Calculated properties

Hf₂AlN₃ [Immm, No. 71]
functional: HISS
computed band gap: 0.00 eV

high-pressure clinoenstatite (MgSiO3) [C2/c], Nb substituting for Si, 1 in 8
functional: TASK
net spin moment of the cell: 0.997 μB
largest spin moment on one atom: 0.816 μB